First-principles data

According to MACE-MPA-0 (machine-learned potential), rhombohedral Ti2NbTa2C5 in R3m, No. 160 has a cell volume V (hexagonal axes) of 325.1 Å³ and a number of atoms in the cell of 30.
At the r2SCAN+rVV10 level, orthorhombic PHF4 (tetrafluorophosphorane) in Cmcm, No. 63 shows a volume of the conventional unit cell (Z = 4) of 297.4 Å³.
According to r²SCAN, tetragonal LaCoGeN in P4/nmm, No. 129 has a unit cell volume (Z = 2) of 126.8 Å³ and a volume per atom of 15.85 Å³.
At the r2SCAN+rVV10 level, orthorhombic Ca2SnP in Cmcm, No. 63 shows a volume of the unit cell of 448.6 Å³, a number of atoms in the cell of 16 and a volume per atom of 28.04 Å³.
According to HSE06, inverse perovskite Ca3SnO has a conventional cell volume (5 atoms) of 112.8 Å³ and a volume per atom of 22.56 Å³.
At the r2SCAN+rVV10 level, tetragonal Ti2Ge in P4/nmm, No. 129 shows a unit-cell volume of 96.62 Å³, a number of atoms in the cell of 6 and a volume per atom of 16.10 Å³.
According to vdW-DF3-opt2, orthorhombic AgGaSeTe in I2_12_12_1, No. 24 has a volume of the conventional unit cell of 444.8 Å³, a number of formula units Z of 4 and a volume per atom of 27.80 Å³.
At the LDA level, hexagonal RuNbS4 in P-6m2, No. 187 shows a unit cell volume of 103.9 Å³ and a number of formula units Z of 1.